Calculated properties

formula	symmetry	case	method	remark	result
YMgAl	#194	-	DFT (r2SCAN)	-	average interband dielectric loss factor ε″ over the 800–2500 nm band 24
Ca3Ni4Si4	Immm	-	DFT (PBEsol)	-	K0 99 GPa
Sr2NiAu	#38	-	DFT (r2SCAN)	-	elastic tensor component C44 24.5 GPa; elastic tensor component C55 23.1 GPa; elastic tensor component C66 23.4 GPa
V3Zn6Al2Ga	#12	-	r2SCAN+SOC	-	volume 13.7 Å^3/atom
CrRuSb6	#12	-	r2SCAN+rVV10	-	DOS(EF) 0.53 per eV per atom
Mo3SSe4Te	#8	(100) in-plane biaxial strain of -3.6%	r2SCAN+D3(BJ)	-	minimum optical phonon frequency ω_min at the Γ point (imaginary modes negative) 87.19 cm⁻¹
CsRb4KBi2	#187	-	hybrid DFT (HSE06)	-	calculated energy gap 0.13 eV
SrPtSi2Ge	#107	-	DFT (PBEsol)	-	E_f -0.71 eV atom⁻¹
orthorhombic K2SO4 (100)/trigonal Ba5Nb4O15 (0001)	-	-	r2SCAN+rVV10 with HSE06 band edges	-	valence band offset (K2SO4 relative to Ba5Nb4O15) -0.669 eV; conduction band offset (K2SO4 relative to Ba5Nb4O15) 2.81 eV
Tl2AcSbTe4	#10	-	r2SCAN+rVV10	-	electron density-of-states effective mass 0.22 m_0; effective density of states for electrons at room temperature 2.6e+18 cm^-3; gap to the next-higher conduction band 0.16 eV; hole effective mass 0.29 m_0; DOS effective mass m*_DOS (holes) 0.28 m_0; effective DOS Nv (T = 300 K) 3.6e+18 cm^-3
AuCoF6	-	nanosheet	HSEsol	-	CBM depth below vacuum 6.98 eV
Pd8CuAuIn6	#139	-	SevenNet-l3i5 (machine-learned potential)	-	volume 17.4 Å^3/atom
K2Ag2NiCl6	#12	-	r2SCAN+U+rVV10 shifted to the HSE06 gap	-	principal refractive index at 589 nm (26° from a) 1.70; index of refraction for b-polarized light (589 nm) 1.70; 589 nm refractive index for polarization 14° off the c-axis 1.76
Rb3Tl2S4	#15	-	r2SCAN+rVV10	-	Fermi-level DOS including spin-orbit effects 0.38 per eV per atom
TiSn2O6	#136	Sn-119 Mossbauer data	DFT (r2SCAN)	-	Sn isomer shift relative to CaSnO3 or SnO2 0.06 mm/s; Sn quadrupole splitting -0.41 mm/s; main component Vzz of the EFG tensor at Sn 4.55 ×10²¹ V/m²; tin electric field gradient (EFG) asymmetry parameter 0.69
Ce2Pt2In	P4/mbm	-	DFT (r2SCAN)	-	DOS(EF) 1.26 per eV per atom
monoclinic barium iridate	#12	-	DFT (r2SCAN)	-	E_f -1.82 eV atom⁻¹
Ca2CuIn8	P4/mmm	-	DFT (r2SCAN)	-	R at λ = 450 nm 76 %; R at λ = 550 nm 78 %; R at λ = 633 nm 80 %; R at λ = 650 nm 80 %
ScAg4 on F-terminated diamond(001)	-	-	r2SCAN with HSE06 band edges	this method failed its lab check	hole Schottky barrier 4.81 eV
Sr9Sn3O2	#164	Sb at the Sn position (Sb_Sn) (site 2 of 2), sublattice concentration 1/6	r2SCAN+SOC	-	substitution energy -0.38 eV
Mg3HgS4	Cmmm	+5.4% shear strain between [100] and [010]	vdW-DF3-opt1	-	elastic strain energy 7.075 meV/atom; shearing stress 2.270 GPa
BaScIO6	P312	-	DFT (r2SCAN)	-	shortest I–O distance 1.89 Å; shortest Sc–O distance 2.11 Å; shortest Ba–O distance 2.71 Å
UI2Br4	#2	-	r2SCAN shifted to the HSE06 gap + SOC	-	long-wavelength refractive index 2.33; high-frequency relative permittivity 5.44; refractive index at 589 nm 2.74; Δn(λ → ∞) 0.310; optical anisotropy Δn (589 nm) 0.144; photon energy at which the direct absorption coefficient reaches 1 μm⁻¹ 1.57 eV
K3Cu2CrCl9	#12	-	r2SCAN+U	-	μ_0M_s 0.13 T; spin polarization of the density of states at the Fermi level -100 %
NbCuGa	#38	-	DFT (r2SCAN)	-	ε′(633 nm) -2.4; imaginary part of the dielectric function at 633 nm 22
Bi2W2O9	Pbcn	-	DFT (r2SCAN)	-	averaged LO-phonon energy ELO 56 meV
Ca2ScRh7P3	I-4m2	Y substituting for Ca, 1 in 4	DFT (PBEsol)	-	electronic DOS in a window of about ±0.4 eV centered on the Fermi energy 0.612 states/eV per atom
CdZnSi2As4	#82	-	DFT (r2SCAN)	-	Cd root mean square displacement (1D RMSD) at 0 K 0.044 Å; Zn root mean square displacement (1D RMSD) at 0 K 0.049 Å; Si root mean square displacement (1D RMSD) at 0 K 0.048 Å; As root mean square displacement (1D RMSD) at 0 K 0.041 Å
W5Cr	#65	-	DFT (r2SCAN)	-	calculated band gap including spin-orbit coupling 0.00 eV
Bi4Te3Se3	Cm	-	r2SCAN+rVV10	-	formation energy relative to the convex hull 1 meV/atom; E_coh per atom 2.95 eV atom⁻¹; density 7.53 g/cm3; SOC-corrected formation energy -0.278 eV atom⁻¹
TiNbO4(112) surface	#18	-	DFT (r2SCAN)	-	surface energy γ 1.01 J m⁻²
CaZnSi2O6 clinopyroxene(110) surface	-	outermost layer O (out of SiO2), subsurface SiO (out of SiO2) and O, from the bulk band edges	hybrid DFT (HSE06)	-	E_vac − E_VBM 9.10 eV